DFT results

Mo3O12W (space group #8) | rev-vdW-DF2 | unit cell volume: 407.7 Å³ | number of formula units Z: 2
Cs2O8SbSc2Sm (space group #2) | DFT (r2SCAN) | cell volume: 261.9 Å³ | number of atoms in the cell: 14 | volume per atom: 18.71 Å³
Be4I6O (space group #146) | r2SCAN+rVV10 | unit-cell volume (hexagonal axes): 1002 Å³ | number of atoms in the cell: 33 | volume per atom: 30.37 Å³
BiPd5Se2 (space group #139) | rVV10 | cell volume V (16 atoms): 319.4 Å³
Bi2Sn3 (space group #166) | r2SCAN+rVV10 | unit cell volume (hexagonal axes): 1066 Å³ | number of atoms in the cell: 30 | volume per atom: 35.52 Å³
CO2 (carbon dioxide) (space group #60) | r2SCAN+rVV10 | unit cell volume (Z = 4): 165.0 Å³ | volume per atom: 13.75 Å³
AsFH6Si (space group #160) | PET-OMat-S+D3(BJ) (machine-learned potential) | unit cell volume (hexagonal axes): 403.2 Å³ | number of atoms in the cell: 27 | volume per atom: 14.93 Å³
LaNaO6Sn2 (space group #38) | DFT (PBE) | unit cell volume (Z = 2): 272.9 Å³
CsCl-type ruthenium monosilicide (space group #221) | TM | volume of the conventional unit cell: 24.73 Å³ | number of formula units Z: 1 | volume per atom: 12.36 Å³
Sc2O3 (scandium oxide) (space group #167) | DFT (PBEsol) | volume of the conventional unit cell (hexagonal axes, Z = 6): 347.2 Å³
LaPd2Sb2 (space group #129) | DFT (PBEsol) | cell volume (Z = 2): 222.8 Å³
ordered GaAs0.2Sb0.8 (space group #44) | MACE-MPA-0 (machine-learned potential) | cell volume V (20 atoms): 571.3 Å³
F8LuU (space group #111) | r2SCAN+U | volume of the conventional unit cell: 125.5 Å³ | number of atoms in the cell: 10
NaO4Se (space group #2) | hybrid DFT (HSE06) | cell volume: 175.0 Å³ | number of formula units Z: 2
S4Sc4Se (space group #12) | DFT (r2SCAN) | volume of the unit cell (Z = 2): 365.6 Å³
AgCFeO6Se (space group #146) | r2SCAN+U | conventional cell volume (hexagonal axes, 30 atoms): 357.3 Å³
BaO12Sr3Ti4 (space group #107) | hybrid DFT (HSE06) | unit cell volume: 484.0 Å³ | number of formula units Z: 2
MnFe2SiGe (space group Pmma) | DFT (PBEsol) | cell volume (10 atoms): 122.7 Å³
K4Pu3Se8Ti (space group #166) | r2SCAN+rVV10 | unit-cell volume (hexagonal axes): 1371 Å³ | number of atoms in the cell: 48 | volume per atom: 28.57 Å³
BrO2PbSb (space group #107) | RPBE | cell volume (Z = 2): 222.0 Å³
PdInTe4 (space group C2/c) | r2SCAN+rVV10 | unit cell volume (Z = 4): 654.0 Å³ | volume per atom: 27.25 Å³
Ba2CoO3 (space group Immm) | rigid-ion Morse (force field) (remark: doubtful: it relaxed to a cell whose proportions differ from the given one's by over 8%) | cell volume (Z = 2): 211.5 Å³
GaLa2Si2 (space group #127) | HISS | unit-cell volume: 241.2 Å³ | number of atoms in the cell: 10
NNa3O3W (space group #31) | DFT (r2SCAN) | unit cell volume: 252.2 Å³ | number of atoms in the cell: 16 | volume per atom: 15.76 Å³